Simulation summary

Formula & Space group & Case & Theory & Static permittivity \\
\hline
TiS3 & P21/m & - & r2SCAN & 13.0 \\
AcGaO3 & Cm & - & r2SCAN+rVV10 & 14.1 \\
ordered Na0.5Li2.5P & P3m1 & -2% equibiaxial strain in (0001) & PBEsol & 11.6 \\
Te3O5F2 & P21 & - & r2SCAN+rVV10 & 14.7 \\